First-principles data

Crystal & Symmetry & experiment & Theory & Result \\
\hline
Mg3Pd5Ti3O19 & P-1 & - & r2SCAN+U & elastic shear modulus 89 GPa; Young's modulus (Y) 231 GPa \\
Zr4CP2N & P-3m1 & - & r²SCAN & elastic shear modulus 124 GPa; Young's modulus (Y) 304 GPa; Poisson's ratio σ 0.23; crystal density 6.06 g/cc; modulus of hydrostatic compression 184 GPa; universal anisotropy index A^U 0.18 \\
Sc3Ni20B6 & Fm-3m & - & r²SCAN & elastic shear modulus 93.6 GPa; Young's modulus (Y) 246 GPa; Poisson's ratio σ 0.32; crystal density 7.79 g/cc; modulus of hydrostatic compression 224 GPa; universal anisotropy index A^U 0.01 \\
SrAg5Ge2 & Immm & - & r²SCAN & elastic shear modulus 23.3 GPa; Young's modulus (Y) 63.0 GPa; Poisson's ratio σ 0.35; crystal density 7.78 g/cc; modulus of hydrostatic compression 70.8 GPa; universal anisotropy index A^U 2.1 \\
pyrite-type IrO2 & - & - & r²SCAN & elastic shear modulus 159 GPa; Young's modulus (Y) 410 GPa \\
Na2CrF4 & P2_1/c & - & r2SCAN+U & elastic shear modulus 24 GPa; Young's modulus (Y) 61 GPa \\
LaPdZn & Pnma & - & r²SCAN & elastic shear modulus 14.3 GPa; Young's modulus (Y) 40.4 GPa; Poisson's ratio σ 0.41; crystal density 7.99 g/cc; modulus of hydrostatic compression 75.6 GPa; universal anisotropy index A^U 1.8 \\
Cu2(SeO3)2·H2O & P2_1/c & - & r²SCAN & elastic shear modulus 24.0 GPa; Young's modulus (Y) 61.2 GPa; Poisson's ratio σ 0.28; crystal density 4.29 g/cc; modulus of hydrostatic compression 40.5 GPa; universal anisotropy index A^U 0.97 \\
Ca3Au & Cmcm & - & r²SCAN & elastic shear modulus 10.6 GPa; Young's modulus (Y) 28.1 GPa; Poisson's ratio σ 0.32; crystal density 3.99 g/cc; modulus of hydrostatic compression 26.0 GPa; universal anisotropy index A^U 0.80 \\
ordered Hf0.5Zr0.5Ir3 & P4/mmm & - & r²SCAN & elastic shear modulus 169 GPa; Young's modulus (Y) 425 GPa; Poisson's ratio σ 0.26; crystal density 19.2 g/cc; modulus of hydrostatic compression 296 GPa; universal anisotropy index A^U 0.53 \\
ScPtAl2 & Cmcm & - & r²SCAN & elastic shear modulus 65.0 GPa; Young's modulus (Y) 166 GPa; Poisson's ratio σ 0.28; crystal density 7.06 g/cc; modulus of hydrostatic compression 123 GPa; universal anisotropy index A^U 0.55 \\
chalcopyrite MgSnAs2 & I-42d & - & r²SCAN & elastic shear modulus 25 GPa; Young's modulus (Y) 64.9 GPa \\
TbRhGe & Pnma & - & r²SCAN & elastic shear modulus 57.2 GPa; Young's modulus (Y) 149 GPa; Poisson's ratio σ 0.30; crystal density 9.87 g/cc; modulus of hydrostatic compression 127 GPa; universal anisotropy index A^U 0.46 \\
NiCu & P63/mmc & Cu0.5Ni0.5 (alloy, Fm-3m): Young's modulus = 200 GPa (film, homogeneous annealed foil, (111) texture, in-plane, microtensile test) & r²SCAN & elastic shear modulus 75.4 GPa; Young's modulus (Y) 200 GPa; Poisson's ratio σ 0.33; crystal density 9.32 g/cc; modulus of hydrostatic compression 193 GPa; universal anisotropy index A^U 0.42 \\
Ca3Pd4Bi8 & Pbam & - & r2SCAN+rVV10 & elastic shear modulus 22.9 GPa; Young's modulus (Y) 60.8 GPa; Poisson's ratio σ 0.33; crystal density 9.55 g/cc; modulus of hydrostatic compression 57.7 GPa; universal anisotropy index A^U 0.23 \\
AgMg2F5 & Cmcm & - & r²SCAN & elastic shear modulus 30 GPa; Young's modulus (Y) 80 GPa \\
Tm(SeO3)Cl & Pnma & - & r²SCAN & elastic shear modulus 24.8 GPa; Young's modulus (Y) 63.4 GPa; Poisson's ratio σ 0.28; crystal density 5.14 g/cc; modulus of hydrostatic compression 37.5 GPa; universal anisotropy index A^U 4.9 \\
Hf5O9S & P2_1/c & - & r²SCAN & elastic shear modulus 92 GPa; Young's modulus (Y) 238 GPa \\
CoTe & P63/mmc & - & r²SCAN & elastic shear modulus 45 GPa; Young's modulus (Y) 114 GPa \\
Cu2HfSn & Fm-3m & - & r²SCAN & elastic shear modulus 30 GPa; Young's modulus (Y) 85 GPa \\
YWO4Br & P-1 & - & r²SCAN & elastic shear modulus 24.9 GPa; Young's modulus (Y) 64.8 GPa; Poisson's ratio σ 0.30; crystal density 5.51 g/cc; modulus of hydrostatic compression 53.6 GPa; universal anisotropy index A^U 1.6 \\
SrNiSi & P2_13 & - & r²SCAN & elastic shear modulus 34.7 GPa; Young's modulus (Y) 90.3 GPa; Poisson's ratio σ 0.30; crystal density 4.66 g/cc; modulus of hydrostatic compression 75.4 GPa; universal anisotropy index A^U 0.14 \\
ordered Ba0.5Sr0.5ZnOTe & P3m1 & - & r²SCAN & elastic shear modulus 24.9 GPa; Young's modulus (Y) 63.9 GPa; Poisson's ratio σ 0.28; crystal density 5.41 g/cc; modulus of hydrostatic compression 48.4 GPa; universal anisotropy index A^U 0.16 \\
NaSc2AsS2 & R-3m & - & r²SCAN & elastic shear modulus 39 GPa; Young's modulus (Y) 97 GPa \\
EuMg2Sb2 & P-3m1 & - & r2SCAN+rVV10 & elastic shear modulus 30.8 GPa; Young's modulus (Y) 74.9 GPa; Poisson's ratio σ 0.21; crystal density 5.07 g/cc; modulus of hydrostatic compression 43.5 GPa; universal anisotropy index A^U 0.25 \\
C14H18O12S2Zn & P-1 & - & r2SCAN+rVV10 & elastic shear modulus 9.9 GPa; Young's modulus (Y) 26.6 GPa; Poisson's ratio σ 0.34; crystal density 1.97 g/cc; modulus of hydrostatic compression 23.7 GPa; universal anisotropy index A^U 11 \\
IrZn2Ga & P6_3/mmc & - & r²SCAN & elastic shear modulus 44.9 GPa; Young's modulus (Y) 122 GPa; Poisson's ratio σ 0.36; crystal density 10.6 g/cc; modulus of hydrostatic compression 141 GPa; universal anisotropy index A^U 0.17 \\
C14H18CuN4O14 & P-1 & - & r2SCAN+rVV10 & elastic shear modulus 5.9 GPa; Young's modulus (Y) 15.8 GPa; Poisson's ratio σ 0.34; crystal density 1.88 g/cc; modulus of hydrostatic compression 10.6 GPa; universal anisotropy index A^U 11 \\
Sr2RhPdSn4 & Amm2 & - & r²SCAN & elastic shear modulus 26.5 GPa; Young's modulus (Y) 69.0 GPa; Poisson's ratio σ 0.30; crystal density 7.15 g/cc; modulus of hydrostatic compression 55.1 GPa; universal anisotropy index A^U 1.1 \\
NbMoPd4 & Pmmm & - & r²SCAN & elastic shear modulus 93.4 GPa; Young's modulus (Y) 246 GPa; Poisson's ratio σ 0.32; crystal density 11.2 g/cc; modulus of hydrostatic compression 226 GPa; universal anisotropy index A^U 0.88 \\
orthorhombic perovskite PbZrO3 & Pbam & density = 8.3 g/cm³, bulk modulus = 154 GPa (orthorhombic (I), K0' fixed at 4, Birch-Murnaghan fit, X-ray diffraction) & r²SCAN & elastic shear modulus 69.5 GPa; Young's modulus (Y) 176 GPa; Poisson's ratio σ 0.27; crystal density 8.00 g/cc; modulus of hydrostatic compression 122 GPa; universal anisotropy index A^U 0.11 \\
Ta5Mo4Mn & P4/mmm & - & r²SCAN & elastic shear modulus 89.4 GPa; Young's modulus (Y) 239 GPa; Poisson's ratio σ 0.34; crystal density 13.8 g/cc; modulus of hydrostatic compression 243 GPa; universal anisotropy index A^U 0.45 \\